First-principles data

K3OBr [P4/mbm]
functional: r2SCAN+rVV10
quadrupole coupling size (Br): 3.27 MHz
highest NQR line (Br): 1.75 MHz

Ru2TiAl [No. 123]
functional: r2SCAN meta-GGA
quadrupole coupling size (Ti): 1.35 MHz
highest NQR line (Ti): 0.290 MHz
field gradient Vzz (Al): -0.56 ×10²¹ V/m²
field gradient's asymmetry (Al): 0.00
quadrupole coupling size (Al): 2.00 MHz
highest NQR line (Al): 0.600 MHz

Mn2Co2NiPtAl2 [P-4m2]
functional: r2SCAN meta-GGA
quadrupole coupling size (Ni): 0.912 MHz
highest NQR line (Ni): 0.456 MHz
field gradient Vzz (Al): 0.52 ×10²¹ V/m²
field gradient's asymmetry (Al): 0.61
quadrupole coupling size (Al): 1.84 MHz
highest NQR line (Al): 0.519 MHz

Mg2NiAu [No. 123]
functional: r2SCAN meta-GGA
quadrupole coupling size (Ni): 2.44 MHz
highest NQR line (Ni): 1.22 MHz

KTiIO6 [No. 149]
functional: r2SCAN meta-GGA
quadrupole coupling size (Ti): 12.7 MHz
highest NQR line (Ti): 2.73 MHz
field gradient Vzz (I): 0.46 ×10²¹ V/m²
field gradient's asymmetry (I): 0.00
quadrupole coupling size (I): 7.57 MHz
highest NQR line (I): 2.27 MHz

UCu2Ge2 [No. 139]
functional: r2SCAN meta-GGA
quadrupole coupling size (Ge): 41.7 MHz
highest NQR line (Ge): 6.94 MHz

ZrAu6Zn [No. 12]
functional: r2SCAN meta-GGA
quadrupole coupling size (Zn): 8.38 MHz
highest NQR line (Zn): 2.46 MHz

Gd2MgCrO6 [No. 2]
functional: r2SCAN+U
quadrupole coupling size (Mg): 3.42 MHz
highest NQR line (Mg): 0.924 MHz
field gradient Vzz (Cr): -9.28 ×10²¹ V/m²
field gradient's asymmetry (Cr): 0.10
quadrupole coupling size (Cr): 33.7 MHz
highest NQR line (Cr): 16.9 MHz

C10H10AgF6N4PS [No. 18]
functional: r2SCAN+rVV10
quadrupole coupling size (S): 48.0 MHz
highest NQR line (S): 25.3 MHz

Hf2CrNi [No. 123]
functional: r2SCAN meta-GGA
quadrupole coupling size (Cr): 10.6 MHz
highest NQR line (Cr): 5.29 MHz
field gradient Vzz (Ni): -2.45 ×10²¹ V/m²
field gradient's asymmetry (Ni): 0.00
quadrupole coupling size (Ni): 9.60 MHz
highest NQR line (Ni): 4.80 MHz

RbUI2Br8 [No. 2]
functional: r2SCAN+rVV10
quadrupole coupling size (I): 2698 MHz
highest NQR line (I): 809 MHz

ThZnPN [No. 166]
functional: r2SCAN meta-GGA
quadrupole coupling size (N): 0.163 MHz
highest NQR line (N): 0.122 MHz